{"compound": "trigonal Sn2ZrS3Se3", "space_group": "P3m1", "method": "optB88-vdW", "CBM effective mass [m_0]": 0.46}
{"compound": "monoclinic C14H8S2", "space_group": "P21/c", "system": "on the lattice of C14H8Se2", "method": "r2SCAN+D4", "remark": "doubtful", "CBM effective mass [m_0]": 2.65}
{"compound": "trigonal AgLaLi2I6", "space_group": "P-3m1", "method": "vdW-DF3-opt1", "CBM effective mass [m_0]": 0.69}
{"compound": "rhombohedral Ca2BN2H", "space_group": "R-3m", "method": "r2SCAN meta-GGA", "CBM effective mass [m_0]": 1.49}
{"compound": "monoclinic MoScAc2O6", "space_group": "P21/c", "method": "r2SCAN+U", "CBM effective mass [m_0]": 1.30}
{"compound": "triclinic CsH3As4O12", "space_group": "P1", "method": "r2SCAN meta-GGA", "CBM effective mass [m_0]": 0.59}
{"compound": "Ba(BF4)2", "space_group": "R-3m", "method": "r2SCAN meta-GGA", "CBM effective mass [m_0]": 0.61}
{"compound": "monoclinic Np2ScCs3Se6", "space_group": "C2/m", "method": "r2SCAN+rVV10", "CBM effective mass [m_0]": 0.43}
{"compound": "Ca2NbN3", "space_group": "C2/c", "system": "-3% biaxial strain in the (010) plane", "method": "r2SCAN meta-GGA", "CBM effective mass [m_0]": 0.92}
{"compound": "rhombohedral MnCdO3", "space_group": "R-3", "method": "r2SCAN+U", "CBM effective mass [m_0]": 2.00}
{"compound": "monoclinic RhMgF6", "space_group": "C2/m", "method": "r2SCAN+rVV10", "CBM effective mass [m_0]": 21.00}
{"compound": "rhombohedral tricalcium diarsenide", "space_group": "R-3c", "method": "r2SCAN+rVV10", "CBM effective mass [m_0]": 0.25}
{"compound": "C8H14O10S2", "space_group": "P21", "method": "r2SCAN+rVV10", "CBM effective mass [m_0]": 5.00}
{"compound": "Cs4Pb4I9Br3", "space_group": "Pm", "method": "r2SCAN meta-GGA", "CBM effective mass [m_0]": 0.72}
{"compound": "ScZn3AlO6", "space_group": "R3m", "method": "DFT (PBEsol)", "CBM effective mass [m_0]": 0.32}
{"compound": "Ag2O(SeO4)", "space_group": "Pnnm", "method": "r2SCAN meta-GGA", "CBM effective mass [m_0]": 1.90}
{"compound": "1T-hafnium(IV) sulfide", "space_group": "P-3m1", "system": "+1% uniaxial strain along [0001]", "method": "HSE12", "CBM effective mass [m_0]": 0.58}
{"compound": "NiPdPuO6", "space_group": "P-31c", "method": "r2SCAN+U", "CBM effective mass [m_0]": 8.80}
{"compound": "tetragonal ScCdNaF6", "space_group": "P42nm", "method": "r2SCAN meta-GGA", "CBM effective mass [m_0]": 0.69}
{"compound": "CaAg2GeS3Se", "space_group": "P21", "method": "r2SCAN meta-GGA", "CBM effective mass [m_0]": 0.53}
{"compound": "tetragonal AuKS2", "space_group": "P4/mbm", "method": "r2SCAN+rVV10", "CBM effective mass [m_0]": 0.71}
{"compound": "monoclinic MoRbBr6", "space_group": "C2/c", "method": "r2SCAN+U+rVV10", "CBM effective mass [m_0]": 0.60}
{"compound": "Ca2ZnIrO6", "space_group": "C2/m", "method": "r2SCAN meta-GGA", "CBM effective mass [m_0]": 2.60}
{"compound": "rhombohedral MgTl3Li3Br8", "space_group": "R-3m", "method": "r2SCAN+rVV10", "CBM effective mass [m_0]": 0.43}